Crystal, Space group, Functional, Remark, Magnetic moment [μB per formula unit]
Sr5Fe4O10, I4/mmm, r²SCAN+U, -, 0.00
Cr2SbO6, P42/mnm, r2SCAN, -, 5.00
RbCr2SbO6, Cmcm, r²SCAN+U, -, 0.00
MnPtSe₄, P2/m, LDA, other calculations of this phase find no net moment, 2.79
Cl₂HLi, P4̄2₁m, r2SCAN, -, 0.00
AsSSi, P1̄, r²SCANh, -, 0.00
ScNbN2, P63/mmc, r²SCAN+rVV10, -, 0.00
CsScBr4, Pnma, HSE06, -, 0.00
PtHfTe4, P21/m, vdW-DF3-opt2, -, 0.00
Co₅O₁₂P₃, P1, r2SCAN, -, 8.0
BaBiCsO₆Th, F4̄3m, r2SCAN, -, 0.00
monoclinic Bi₂O₃, -, HSE06, -, 0.00